Computed values

compound	method	binding of CO [kJ/mol]	binding of N2 [kJ/mol]	binding of CO2 [kJ/mol]	largest sphere that passes [Å]
Cu on Ga in CHA-type silica with 4 Ge	PBE-D4	125	49.1	37.1	3.0